Computed values

[r2SCAN meta-GGA] K5Tl(CO3)Se3 (P-1): thallium electric field gradient (Vzz) = 21.9 ×10²¹ V/m², EFG asymmetry parameter η at the Tl site = 0.62, carbon electric field gradient (Vzz) = 3.04 ×10²¹ V/m², EFG asymmetry parameter η at the C site = 0.08
[r2SCAN+rVV10] BaCdBi2 (I4/mmm): nearest-neighbour bond length d(Cd–Bi) = 3.02 Å, nearest-neighbour Bi–Bi distance = 3.32 Å, nearest-neighbour bond length d(Ba–Bi) = 3.59 Å